Crystal  Space group  Functional  Field gradient Vzz (Ti) [×10²¹ V/m²]  Field gradient's asymmetry (Ti)  Quadrupole coupling size (Ti) [MHz]  Highest NQR line (Ti) [MHz]  Field gradient Vzz (Ta) [×10²¹ V/m²]
Ti₂TaIr₃  Pmma, #51  r2SCAN  -1.44  0.32  8.60  1.82  6.14